MN15-L gives tetragonal K₂RbOCl [P4/mbm, No. 127] a median optical excitation energy of 6.535 eV.
GGA-PBEsol predicts that monoclinic Mg<sub>3</sub>Al<sub>2</sub>P<sub>4</sub> [No. 15] has a median optical excitation energy of 4.186 eV.
LDA gives ST12 germanium (-1.5% biaxial strain parallel to (100)) a median optical excitation energy of 2.057 eV, a strain energy E<sub>s</sub> of 4.417 meV per atom and a mean in-plane normal stress in the tension-positive convention of -2.355 GPa.
HSE12s gives tetragonal AgScS<sub>2</sub> [No. 122] a median optical excitation energy of 6.141 eV.